First-principles data

Formula  Symmetry  Functional  Remark  Result
Gd2O3  P6/mmm, no. 191  LAK  another spin order may be lower  total magnetic moment 14.0 μB per formula unit
Zr8N5  R-3m  r2SCAN meta-GGA  -  total magnetic moment 0.00 μB/formula unit
Zn6TiSc2  P6/mmm, no. 191  GGA-PBEsol  -  total spin moment 0.4 μB per formula unit
SnCuCo2  Amm2, no. 38  SOGGA  another spin order may be lower  total spin moment per formula unit 1.16 μB
Al2CuCo3  P4mm, no. 99  PBEsol+SOC  another spin order may be lower  magnetic moment 2.43 μB per formula unit
Be8CaN6  C2/m, no. 12  r²SCANh  -  net moment per formula unit 0.00 μB
Ni3Co4Fe  Pm, no. 6  GGA-PBEsol  another spin order may be lower  magnetic moment per formula unit 10.70 μB
MnSi2Se4  R-3m, no. 166  r²SCAN+rVV10  -  net magnetic moment 0.00 μB per formula unit
Ag3CrSe4  P-43m, no. 215  GGA-PBEsol  -  net magnetic moment 1.10 μB per formula unit
Ni2ZnO4  Fd-3m, no. 227  GGA-PBEsol  -  net moment per formula unit 1.99 μB
In2La5Sb  I4/mcm, no. 140  r2SCAN meta-GGA  -  magnetic moment 0.44 μB/formula unit
B2 TiCu  -  r2SCAN meta-GGA  doubtful  total spin moment per formula unit 0.94 μB
Rb2InH6B  P21/m, no. 11  r²SCANh  -  magnetic moment 0.00 μB per formula unit
CoRh  P-6m2, no. 187  GGA-PBE  -  magnetic moment 2.49 μB/formula unit
RhZr2  P6222, no. 180  GGA-PBEsol  -  net moment 0.00 μB/formula unit
NpI3  P63/m, no. 176  PBEsol+U  not the ground state  total spin moment 4.0 μB per formula unit
AlCo  R-3m, no. 166  DFT-LDA  another spin order may be lower  magnetic moment 0.73 μB/formula unit
HfKF5  C2221, no. 20  r²SCAN+rVV10  -  net moment m per formula unit 0.00 Bohr magnetons
cubic RuBaO3  -  GGA-PBE  doubtful  total magnetic moment 1.46 μB per formula unit
LiMgPdSn-type SnCoFeTi  -  r²SCAN+rVV10  doubtful; other calculations of this phase find no net moment  total spin moment per formula unit 1.71 μB
ZnYRbSe3  Cmcm, no. 63  r2SCAN meta-GGA  -  magnetic moment 0.00 μB/formula unit
NaK2SbF6  Fm-3m, no. 225  r2SCAN meta-GGA  -  total spin moment 0.00 μB per formula unit
ZrHf2N4  Pnma, no. 62  r²SCAN+rVV10  -  net magnetic moment 0.00 μB per formula unit
Ta2PbO6  C2/c, no. 15  r2SCAN meta-GGA  -  net moment per formula unit 0.00 μB
AgCuAl2S4  I-42m  rev-vdW-DF2  -  net moment 0.00 μB/formula unit
TiNa3Cl6  P21/c, no. 14  r²SCAN+U  -  net magnetic moment 1.0 μB per formula unit
omeiite (OsAs2)  Pnnm, no. 58  r²SCAN+rVV10  -  total spin moment per formula unit 0.00 μB
AlInO3  Pnma, no. 62  GGA-PBE  -  magnetic moment 0.00 μB/formula unit
CdNiTe2O6  P1, no. 1  r²SCAN+U  -  magnetic moment 0.00 μB/formula unit
NiPtFeMn  P4mm, no. 99  DFT-LDA  not the ground state  total magnetic moment 3.96 μB/formula unit
Ni2CuAg5  P2/m  GGA-PBEsol  -  magnetic moment 0.43 μB per formula unit
V2CrO7  C2, no. 5  r²SCAN+U  -  magnetic moment per formula unit 2.0 μB